Yb3Ge5–4H-SiC(0001) interface
functional: r²SCAN
energy per unit interface area: 2.01 J/m²

TiS on β-Ga2O3(-201)
functional: r²SCAN
energy per unit interface area: -1.74 J/m²

LaPd3–ZnO(0001) interface
functional: r²SCAN
energy per unit interface area: -2.15 J/m²

Ho on In2AsP(001)
functional: r²SCAN
energy per unit interface area: -3.27 J/m²

Pt3Si on AlGaAs2(001)
functional: r²SCAN
energy per unit interface area: 0.09 J/m²

VPd2 on SiGe(001)
functional: r²SCAN
energy per unit interface area: -0.50 J/m²

WIr on SiGe(110)
functional: r²SCAN
energy per unit interface area: 0.62 J/m²

Ca5Si3–Si(111) interface, with Al segregation
functional: r²SCAN
energy per unit interface area: 0.39 J/m²

NbCrN on Ge(001)
functional: r²SCAN
energy per unit interface area: 0.62 J/m²

MoNi3–α-Ga2O3(0001) interface
functional: r²SCAN
energy per unit interface area: 2.12 J/m²

PdCoO2–diamond(110) interface
functional: r²SCAN
energy per unit interface area: 3.78 J/m²

ScCu2Ga–In2AsP(001) interface
functional: r²SCAN
energy per unit interface area: -0.18 J/m²

Hf2Au on SiGe(001)
functional: r²SCAN
energy per unit interface area: 0.32 J/m²

VNi3–InGaAs2(001) interface
functional: r²SCAN
energy per unit interface area: 0.66 J/m²

ErAs on diamond(001)
functional: r²SCAN
energy per unit interface area: 4.82 J/m²

MgLa–InAs(110) interface
functional: r²SCAN
energy per unit interface area: -2.21 J/m²

Mo2B–β-Ga2O3(001) interface
functional: r²SCAN
energy per unit interface area: 2.24 J/m²

WB2–diamond(110) interface
functional: r²SCAN
energy per unit interface area: 4.65 J/m²

Be–BeTe(001) interface
functional: r²SCAN
energy per unit interface area: 1.71 J/m²

TiNi–GaP(110) interface
functional: r²SCAN
energy per unit interface area: -0.07 J/m²

Ti3Au–Si(001) interface
functional: r²SCAN
energy per unit interface area: 0.09 J/m²

TiSi–ZnO(10-10) interface
functional: r²SCAN
energy per unit interface area: 0.46 J/m²

Pd3B–InP(110) interface
functional: r²SCAN
energy per unit interface area: 0.04 J/m²

NiGa on diamond(001)
functional: r²SCAN
energy per unit interface area: 4.29 J/m²